{"formula": "Cs2BaCdI6", "sg": "Fm-3m", "xc": "r2SCAN+rVV10", "V/N [Å³/atom]": 49.0}
{"formula": "CrPd6Au2", "sg": "P4_2/mnm", "xc": "r2SCAN meta-GGA", "principal EFG component Vzz at the Cr site [×10²¹ V/m²]": -2.69, "EFG asymmetry parameter η at the Cr site": 0.34, "Cr quadrupolar coupling constant CQ (absolute value) [MHz]": 9.75, "highest-frequency Cr NQR line [MHz]": 4.97}